Calculated properties

orthorhombic InScMgTe3 (Cmcm); r2SCAN+rVV10; E(VB) − E(VB−1) 0.06 eV
monoclinic GaZn5Ti4 (C2/m); DFT-r2SCAN; maximum spin moment within an atomic sphere 0.82 Bohr magnetons
tetragonal PdLa2BaO5 (P4/mbm); mTASK; median energy of optical excitations 9.004 eV
tetragonal NiPtFe2N (P4/mmm), under an applied pressure of 15 GPa; MACE-MPA-0 (machine-learned potential); mean atomic volume 10.4 Å3/atom
LiTcO4·3H2O (P63mc); r2SCAN+rVV10; bulk modulus divided by modulus of rigidity 1.63; longitudinal sound velocity vL 4.42 km/s; shear wave velocity 2.56 km/s; average acoustic velocity 2.84 km/s; Debye temperature 403 K; minimal lattice thermal conductivity (k_min) 1.2 W/(m K)
NASICON-type NaHf2As3O12, interstitial hydrogen atom, under the most favorable growth conditions for the defect; r2SCAN with HSE06 band edges; formation energy ΔEf with the Fermi level at the center of the bandgap 0.97 eV
trigonal Ga6N5As (P31m); GFN1-xTB (tight binding); bulk modulus B0 84 GPa
triclinic TiZr3Pb4O12 (P1), p-type carriers; HSE06 with spin–orbit coupling; Seebeck coefficient at 600 K and a carrier concentration of 1e+18 cm⁻³ 651 μV K⁻¹; Seebeck coefficient at 600 K and a carrier concentration of 1e+19 cm⁻³ 454 μV K⁻¹; Seebeck coefficient at 600 K and a carrier concentration of 1e+20 cm⁻³ 261 μV K⁻¹; Seebeck coefficient at 600 K and a carrier concentration of 1e+21 cm⁻³ 87 μV K⁻¹
rhombohedral ZrSc3K3Se8 (R-3m); r2SCAN+rVV10; hull distance 1 meV/atom; cohesive energy Ec 4.70 eV atom⁻¹; ρ_calc 3.99 g/cm^3
CuAu-type In0.5Ga0.5As, sulfur-for-arsenic substitution complexed with a sulfur-for-arsenic substitution, modeled as an ordered alloy; DFT-HSE06; net spin moment at charge +2 0 Bohr magnetons
hexagonal GaSrSbO (P6_3mc); DFT-r2SCAN; hull distance 7 meV/atom; cohesive energy Ec 4.16 eV atom⁻¹; ρ_calc 5.16 g/cm^3; spin-orbit-corrected formation energy per atom -1.650 eV atom⁻¹
trigonal CrSrAsO6 (P312); r2SCAN+U; ∂Eg/∂p 3.4 meV/GPa; computed band gap volume deformation potential -0.36 eV; computed direct-gap volume deformation potential aV -0.38 eV; log-log slope of magnetic moment versus volume 0.66; hydrostatic bulk modulus 105 GPa